Within HSE06, ErZrCo2 (space group Fm-3m) (remark: another spin order may be lower) is found to have a magnetic moment of 4.35 μB per formula unit. Within r2SCAN, rhombohedral ZnCo8Fe14Zr6 (space group R3m) is found to have a magnetic moment per formula unit of 44.59 μB. Rh2Ir2Cu (space group P-3m1) was studied in r2SCAN, where its net moment per formula unit equals 0.00 μB. tetragonal BiMnNa (space group P4/nmm) was studied in r2SCAN, where its magnetic moment equals 0.00 μB/formula unit. Within r2SCAN, tetragonal MnHfAs (space group P4/nmm) is found to have a magnetic moment per formula unit of 2.39 μB. Within r2SCAN, monoclinic Sn6Ag3As (space group P2/m) is found to have a magnetic moment of 0.00 μB/formula unit. Within r2SCAN, tetragonal La8Ge5P (space group I-4) is found to have a total magnetic moment of 0.00 μB/formula unit. Within PBE, hexagonal CuRh (space group P-6m2) is found to have a net moment of 0.39 μB/formula unit. Within r2SCAN, monoclinic ZnCdP4 (space group Cc) is found to have a magnetic moment of 0.00 μB/formula unit. Within r2SCAN, monoclinic Cr12LaB6 (space group C2/m) is found to have a net moment per formula unit of 0.00 μB. Within r2SCAN, tetragonal AuPd2Cr (space group P4/mmm) is found to have a total magnetic moment of 0.00 μB per formula unit. monoclinic In31ScTe32S16 (space group Cm) was studied in HSEsol, where its magnetic moment equals 0.00 μB per formula unit. hexagonal dicobalt silicide (space group P-62m) was studied in r2SCAN+rVV10, where its M_tot per f.u. equals 2.03 μB. Within r2SCAN, monoclinic Co2Zr4AsP (space group Pm) is found to have a magnetic moment per formula unit of 0.00 μB. tetragonal NiTa4P (space group P4/mcc) was studied in r2SCAN+rVV10, where its magnetic moment equals 0.00 μB/formula unit. monoclinic Pb2CuB2O6 (space group P21/c) was studied in r2SCAN+U, where its magnetic moment equals 1.00 μB per formula unit. ThFe2Co3 (space group Cmmm) was studied in r2SCAN, where its net magnetic moment equals 8.99 μB/formula unit. TiW (space group P4/nmm) was studied in r2SCAN, where its magnetic moment equals 0.73 μB per formula unit. Within r2SCAN, tetragonal Be2Ir2B (space group P4/nmm) is found to have a net magnetic moment of 0.00 μB per formula unit. Within r2SCAN+rVV10, rhombohedral Mo2TaBiO11 (space group R3) is found to have a magnetic moment of 0.00 μB/formula unit. Within PBEsol, hexagonal PdTiAs (space group P-62m) is found to have a M_tot per f.u. of 0.23 μB. Within r2SCAN+rVV10, monoclinic IrScBiO6 (space group P21/c) is found to have a net moment per formula unit of 0.00 μB. Within r2SCAN, tetragonal ZnCuPS4 (space group I-4) is found to have a M_tot of 0.00 μB per formula unit. Within HSE06, tetragonal CuPN2 (space group I-42d) is found to have a total magnetic moment of 0.00 μB per formula unit. Within PBE, ScCoSi3 (space group Cmmm) is found to have a total magnetic moment of 0.00 μB/formula unit. Within HSE06, tetragonal Ta2Ti2MgO10 (space group P42/mnm) is found to have a magnetic moment per formula unit of 0.00 μB. Within r2SCAN, orthorhombic Co2Sc6Te (space group Immm) is found to have a total spin moment of 0.00 μB per formula unit. Within r2SCAN, tetragonal CrVSi4 (space group P4/mmm) is found to have a magnetic moment of 0.00 μB per formula unit. Within r2SCAN, orthorhombic potassium trifluorostannate(II) (space group Pnma) is found to have a magnetic moment per formula unit of 0.00 μB. tetragonal SbAsO4 (space group I41/amd) was studied in r2SCAN, where its total magnetic moment equals 0.00 μB per formula unit. MgNiO2 (space group P4/mmm) was studied in PBE, where its net magnetic moment equals 0.00 μB per formula unit. trigonal copper(II) hexafluorosilicate (space group P-31c) was studied in LDA+U (remark: another spin order may be lower), where its magnetic moment equals 1.00 μB/formula unit.